First-principles data

| crystal | space group | method | result |
|---|---|---|---|
| Mn2TiHf | P4/mmm | DFT-r2SCAN | principal EFG component V_zz at the Hf site -1.05 ×10²¹ V/m²; Hf-site field-gradient asymmetry parameter 0.00; absolute value of the nuclear quadrupole coupling constant of hafnium 85.7 MHz; highest ν_NQR(Hf) 18.4 MHz; principal EFG component V_zz at the Ti site 0.55 ×10²¹ V/m²; Ti-site field-gradient asymmetry parameter 0.00 |
| YZnGa2Al | I-4m2 | DFT-r2SCAN | principal EFG component V_zz at the Ga site -1.29 ×10²¹ V/m²; Ga-site field-gradient asymmetry parameter 0.68; absolute value of the nuclear quadrupole coupling constant of gallium 5.33 MHz; highest ν_NQR(Ga) 2.87 MHz; principal EFG component V_zz at the Al site -1.37 ×10²¹ V/m²; Al-site field-gradient asymmetry parameter 0.00 |
| PtPdY2 | Pmc21 | DFT-r2SCAN | principal EFG component V_zz at the Pd site -7.48 ×10²¹ V/m²; Pd-site field-gradient asymmetry parameter 0.44; absolute value of the nuclear quadrupole coupling constant of palladium 119 MHz; highest ν_NQR(Pd) 34.6 MHz |
| HgTe | P3221 | r²SCAN+rVV10 | principal EFG component V_zz at the Te site -31.1 ×10²¹ V/m²; Te-site field-gradient asymmetry parameter 0.73 |
| Al2ZnIr2MnTi2 | P-4m2 | DFT-r2SCAN | principal EFG component V_zz at the Ti site -1.59 ×10²¹ V/m²; Ti-site field-gradient asymmetry parameter 0.85; absolute value of the nuclear quadrupole coupling constant of titanium 9.47 MHz; highest ν_NQR(Ti) 1.87 MHz; principal EFG component V_zz at the Mn site -0.99 ×10²¹ V/m²; Mn-site field-gradient asymmetry parameter 0.00 |
| CeLiRbBr6 | P-31c | r²SCAN+rVV10 | principal EFG component V_zz at the Rb site -1.23 ×10²¹ V/m²; Rb-site field-gradient asymmetry parameter 0.00; absolute value of the nuclear quadrupole coupling constant of rubidium 3.98 MHz; highest ν_NQR(Rb) 1.99 MHz; principal EFG component V_zz at the Li site -0.01 ×10²¹ V/m²; Li-site field-gradient asymmetry parameter 0.00 |
| Ti6C4Bi | Cmcm | DFT-r2SCAN | principal EFG component V_zz at the Bi site 29.2 ×10²¹ V/m²; Bi-site field-gradient asymmetry parameter 0.35; absolute value of the nuclear quadrupole coupling constant of bismuth 298 MHz; highest ν_NQR(Bi) 49.1 MHz |
| Al2Ni4Zr3 | C2/m | DFT-r2SCAN | principal EFG component V_zz at the Al site 3.56 ×10²¹ V/m²; Al-site field-gradient asymmetry parameter 0.16; absolute value of the nuclear quadrupole coupling constant of aluminum 12.6 MHz; highest ν_NQR(Al) 3.76 MHz |